Computed values

Q: What does vdW-DF-cx give for half-Heusler HfNiSn?
A: The unit-cell volume is 220.8 Å³, the number of atoms in the cell is 12 and the volume per atom is 18.40 Å³.

Task: estimate the DFT-PBE result for Pb2Zr2N3F3 (space group Pmmm, orthorhombic).
Answer: unit-cell volume (10 atoms) 154.2 Å³